Calculations on BaGaSn [P6_3/mmc] with r²SCAN yield a conventional cell volume (Z = 4) of 383.2 Å³. Calculations on Cd3SSeTe [P3m1] with SevenNet-0 (machine-learned potential) yield a conventional cell volume (Z = 1) of 146.8 Å³.